r2SCAN+D4 predicts that B<sub>3</sub>C<sub>26</sub>N<sub>3</sub> (R3m) has an interlayer sliding barrier of 0.74 meV Å⁻² and an interlayer sliding barrier (at the harder gap if there are two) of 0.74 meV Å⁻².
r2SCAN meta-GGA predicts that Rh<sub>2</sub>Pt<sub>8</sub>Zn (C2/m) has a magnetic moment of 0.1 μB per atom.
r2SCAN meta-GGA gives LaMgRh2Si2 (P-3m1) a spectral reflectance R(λ) at 450 nm of 44 %, a spectral reflectance R(λ) at 550 nm of 48 %, a spectral reflectance R(λ) at 633 nm of 43 % and a spectral reflectance R(λ) at 650 nm of 43 %.
r2SCAN meta-GGA gives YRuAl3 (Pm-3m) a perceptual lightness L* of 75, a CIELAB a* of -1, a CIELAB b* of 2 and a C* of 2.
r2SCAN+rVV10 predicts that the P6<sub>3</sub>/mmc Cd (10-10)/Cmcm DyCl<sub>3</sub> (001) interface has a shortest interatomic distance across the interface of 3.10 Å and a dipole potential step across the interface of 0.02 eV.
r2SCAN + SOC predicts that mobile electrons in ZB indium arsenide (remark: The undoped crystal's own electrons and holes change the coefficient by 10 μV/K or more up to 10¹⁸ per cm³ at 600 K and up to 10¹⁸ at 900 K, and the second set's often at heavier doping and lower temperature too. Those values hang on the gap, and on giving electrons and holes the same relaxation time. r2SCAN usually makes a gap too narrow. HSE06 gives these bands a gap of 0.32 eV) has a Seebeck coefficient (1e+18 cm⁻³ doping, 300 K) of -59 μV K⁻¹ and a Seebeck coefficient (1e+19 cm⁻³ doping, 300 K) of -33 μV K⁻¹.
r2SCAN+rVV10 gives Cs<sub>2</sub>MnSe<sub>2</sub> (Ibam) (temp. 300 K) a lattice thermal conductivity along the a axis within a single 100 nm grain of 0.54 W/(m·K), a lattice contribution to the thermal conductivity along b within one grain of size 100 nm of 0.35 W/(m·K) and a lattice thermal conductivity along the c axis within a single 100 nm grain of 1.2 W/(m·K).
r2SCAN+U gives Ra<sub>2</sub>CaNpO<sub>6</sub> (C2/m) a distance between the nearest neptunium and oxygen atoms of 2.07 Å, a distance between the nearest calcium and oxygen atoms of 2.32 Å and a distance between the nearest radium and oxygen atoms of 2.88 Å.
r2SCAN meta-GGA gives SrPd<sub>4</sub>Si<sub>4</sub> (I4/m) a density of states N(E) averaged over approximately E<sub>F</sub> ± 0.2 eV of 0.198 states/eV per atom.
r2SCAN meta-GGA gives V<sub>6</sub>NiAu (Pm-3) an electric field gradient V<sub>zz</sub> at V of 0.99 ×10²¹ V/m², a η<sub>Q</sub>(V) of 0.09, a V quadrupolar coupling constant C<sub>Q</sub> (absolute value) of 1.25 MHz, a frequency of the uppermost V NQR line of 0.268 MHz, an electric field gradient V<sub>zz</sub> at Ni of -0.14 ×10²¹ V/m² and a η<sub>Q</sub>(Ni) of 0.00.
r2SCAN+rVV10 shifted to the HSE06 gap gives TlMgInBr<sub>6</sub> (P312) a static index of refraction (electronic only) of 1.95, an electronic dielectric constant of 3.80, an index of refraction at 589 nm of 2.02, an optical birefringence (λ → ∞) of 0.003, a birefringence Δn at 589 nm of 0.004 and an Abbe value of 18.
r2SCAN+rVV10 gives HfZrS6 (Pm) an average on-site force constant of Hf of 233 N/m, an average on-site force constant of Zr of 246 N/m and an average on-site force constant of S of 155 N/m.
r2SCAN meta-GGA predicts that LuCu<sub>4</sub>Al (Cmmm) has a spectral reflectance R(λ) at 450 nm of 41 %, a spectral reflectance R(λ) at 550 nm of 63 %, a spectral reflectance R(λ) at 633 nm of 76 % and a spectral reflectance R(λ) at 650 nm of 78 %.
r2SCAN meta-GGA gives LaScSn (P4/nmm) a bare intraband plasma frequency ħω_p of 2.00 eV, a minimum principal-axis bare plasma energy ħω_p,min of 1.71 eV, a lowest plasmon energy of 12.75 eV, a solar-weighted absorptance of an optically thick sample of 55 %, a daylight transmission at 10 nm thickness of 26 % and a width of the energy range where the principal components of Re ε differ in sign of 0.00 eV.
PBEsol+DMFT predicts that Nb<sub>2</sub>Co<sub>2</sub>GaBi (I-42d) has a highest long-lived on-site d-electron moment in the paramagnetic (PM) phase of 0.048 μ_B and a largest instantaneous d-electron local moment of 1.736 μ_B.
r2SCAN meta-GGA gives Fe<sub>2</sub>RhIr<sub>3</sub> (Cmcm) an absolute local spin moment on Fe including SOC of 3.18 μ_B and an absolute local spin moment on Rh including SOC of 0.66 μ_B.
r2SCAN+D4 gives Cs<sub>2</sub>KRbCa<sub>4</sub>Sb<sub>4</sub> (I4mm) (uniaxially strained by -1% along [100]) an average ε<sub>∞</sub> of 5.500 and a polarization-averaged long-wavelength refractive index of 2.345.
r2SCAN meta-GGA gives Ti5Ni4Ir (P4/mmm) a ρ<sub>calc</sub> of 8.04 g/cm3.
r2SCAN meta-GGA gives YSc<sub>2</sub>SnB (P4/mmm) a D(E<sub>F</sub>) of 0.22 per eV per atom.
r2SCAN+rVV10 gives the Immm RbO (001)/I4/mmm Bi<sub>2</sub>O<sub>2</sub>Se (103) interface an interfacial work of separation of 0.41 J/m^2, a shortest interatomic distance across the interface of 2.79 Å and a dipole potential step across the interface of -2.63 eV.
r2SCAN meta-GGA gives La<sub>2</sub>RhB<sub>10</sub> (Pbam) a second-order elastic constant C<sub>44</sub> of 119 GPa, a second-order elastic constant C<sub>55</sub> of 119 GPa and a second-order elastic constant C<sub>66</sub> of 198 GPa.
r2SCAN+rVV10 predicts that AgGe3Te4 (Pm) has a rigidity modulus of 17.8 GPa, a Young's modulus (Y) of 47.2 GPa, a Poisson's ratio of 0.33, a ρ<sub>calc</sub> of 6.75 g/cm3 and a bulk modulus of 44.2 GPa.
r2SCAN meta-GGA predicts that K2BaAm2O7 (I4/mmm) has an effective mass of electrons in the (001) plane of 2.8 m₀.
r2SCAN+rVV10 predicts that copper antimony ditelluride (Pnma) (temp. 300 K) has a κ<sub>ph</sub> ∥ a of 1.4 W/(m·K), a κ<sub>L</sub>,b of 2.1 W/(m·K) and a c-axis phonon thermal conductivity k<sub>ph</sub> of 0.85 W/(m·K). In experiments on CuSbTe2 (phase not stated), the thermal conductivity is 1.34 W/(m K).
r2SCAN meta-GGA predicts that Sc<sub>2</sub>Co<sub>2</sub>Sn (C2/c) has a tin 5p occupation number per atom of 3.3 and a normalized first moment of the occupied Sn 5p projected density of states about E<sub>F</sub> of -3.19 eV.
r2SCAN meta-GGA predicts that RbAgC2 (P42/mmc) has an average volume per atom of 27 Å3/atom.
rev-vdW-DF2 predicts that Hf2PtSe6 (R-3) has an average volume per atom of 24 Å3/atom.
r2SCAN+rVV10 with HSE06 band edges predicts that a Fm-3m LiCl (100)/P2<sub>1</sub>2<sub>1</sub>2<sub>1</sub> BaSiO<sub>3</sub> (001) heterostructure has an E<sub>v</sub>(LiCl) - E<sub>v</sub>(BaSiO<sub>3</sub>) of -0.541 eV and an E<sub>c</sub>(LiCl) - E<sub>c</sub>(BaSiO<sub>3</sub>) of 0.893 eV.
r2SCAN meta-GGA gives Sr<sub>2</sub>LaAlO<sub>5</sub> (Pbcm) a magnetic moment of 0.0 μB per atom.
r2SCAN with HSE06 band edges gives a Ni-for-vanadium substitution in LaV<sub>2</sub>O<sub>6</sub>(IO<sub>3</sub>) (Pbcm) (4c position, (x, y, z) = (0.47, 0.25, 0), μ<sub>i</sub> fixed by equilibrium with the crystal's decomposition products) a formation energy at the VBM for charge state -3 of 9.19 eV.
r2SCAN meta-GGA predicts that LiZn2InSe4 (I-42m) has an average volume per atom of 24 Å3/atom.
HSE06 hybrid DFT predicts that a F-for-O substitution in La<sub>4</sub>Si<sub>2</sub>O<sub>7</sub>Se<sub>3</sub> (I4<sub>1</sub>/amd) (crystallographic site 32i, (x, y, z) = (0.12, 0.11, 0.04)) has a trap level E<sub>t</sub> − E<sub>v</sub> (+1/-1) of 2.65 eV and a trap depth E<sub>c</sub> − E<sub>t</sub> (+1/-1) of 0.68 eV.